Computed values

At the PBE level, CsCl-type LiHg (space group Pm-3m) shows a volume of the conventional unit cell (2 atoms) of 37.90 Å³. At the PET-OMat-S (machine-learned potential) level, Bi3FeAl2O9 (space group P4/mmm) shows a volume of the conventional unit cell (Z = 1) of 165.1 Å³.